AM05 gives a neutral Li interstitial in MgLu2TiO6 (space group P21/c) (40-atom cell, from the pure elements) (remark: doubtful: it includes the strain energy of another functional's geometry) a formation energy E_f of 1.47 eV.
r2SCAN predicts that BiTiNbO6 (space group P1, triclinic) has a heat of formation of -2.63 eV atom⁻¹.
TM gives LuRbO2 (space group R-3m) (on the lattice of LuAuO2) a density of states within about 0.2 eV of the Fermi energy of 0.197 states/eV per atom and a Fermi velocity averaged over the Fermi surface of 1.438 10⁵ m/s.
r²SCAN+U+rVV10 gives Rb3MoO4 (space group Pmn2_1, orthorhombic) a hole mass along the a-axis of 22 mₑ, a m_h* (∥ c) of 32 mₑ and a hole effective mass along the b axis of 32 mₑ.
r²SCAN+rVV10 gives Ba3CaTe4 (space group P2/c) a C44 of 27.9 GPa, a C55 of 28.3 GPa, a C66 of 20.6 GPa, a C15 of -10.8 GPa, a C25 of 10.6 GPa and a C35 of 0.0 GPa.
r2SCAN predicts that the (0001) surface plane of mazorite (Ba3(PO4)2) (top layer Ba, then 3 O) has a mean tensile surface stress (τ_11 + τ_22)/2 of 0.2 N/m.
r²SCAN+rVV10 shifted to the HSE06 gap predicts that HgAl2Te3S (space group P1, triclinic) has a calculated absorption edge offset above E_g of 0.10 eV, an optical absorption edge at 10 μm⁻¹ (direct transitions only) of 2.73 eV, a 589 nm absorption coefficient due to k-conserving transitions of 0.86 per μm and a η_max of an ideal 0.5 μm thick solar cell (direct transitions only) of 19.1 %.
r²SCAN+rVV10 gives Na2Sr3CeS6 (space group C2/m, monoclinic) a V_zz(Na) of 0.22 ×10²¹ V/m², a Na-site field-gradient asymmetry parameter of 0.26, a Na quadrupolar coupling constant C_Q (absolute value) of 0.555 MHz, a highest Na NQR frequency of 0.281 MHz, a V_zz(Ce) of -1.77 ×10²¹ V/m² and a Ce-site field-gradient asymmetry parameter of 0.57.
HSE06 gives GeSiON2 (space group P2_1, monoclinic) a calculated band gap of 5.50 eV.
r2SCAN gives Gd2CI (space group P63/mmc) an interband ε_2 at 3 eV of 8.3 and an interband ε_2 at 5 eV of 6.1.
r²SCAN with HSE06 band edges predicts that a P vacancy in ZnAlPSe (space group R3m, rhombohedral) (remark: further charges may be stable) has a (+3/+1) defect level above the top of the valence band of 0.67 eV, a (+3/+1) defect level below the bottom of the conduction band of 2.24 eV, a (+1/0) defect level above the top of the valence band of 1.48 eV, a (+1/0) defect level below the bottom of the conduction band of 1.43 eV, a (0/−1) defect level above the top of the valence band of 1.67 eV and a (0/−1) defect level below the bottom of the conduction band of 1.24 eV.
HSE12s gives Rh3Ni3Cu (space group Cm, monoclinic) a magnetic moment per atom of 0.75 Bohr magnetons per atom.
HSE06 gives Mg3MnTe4 (space group P-4m2, tetragonal) a calculated minimum direct band gap of 3.34 eV and a bandgap calculated with spin–orbit coupling (SOC) of 3.14 eV.
HSE06 predicts that a Ni interstitial defect in a-O-In-Ga-Zn (14.3 at.% In, 14.3 at.% Ga and 14.3 at.% Zn, balance O) (arithmetic mean over sites) (remark: this method missed its lab check; a learned potential made the glass; only 3 of 6 sites gave a value) has a vertical defect level above E_v, charge state 0 to +1 of 1.85 eV and a vertical (Franck–Condon) 0 → +1 transition level below the CBM of 0.90 eV.
r²SCAN+rVV10 gives Sr3Pb2SnSe6 (space group C2/m) a mean atoms-in-molecules (AIM) basin volume for Sr of 19.4 Å^3, a mean atoms-in-molecules (AIM) basin volume for Pb of 25.9 Å^3, a mean atoms-in-molecules (AIM) basin volume for Sn of 24.7 Å^3 and a mean atoms-in-molecules (AIM) basin volume for Se of 36.7 Å^3.
r²SCAN+rVV10 gives BaSrSn2Sb (space group Imm2) a resistivity–mean free path product along the worst axis of 44.1 ×10⁻¹⁶ Ω m².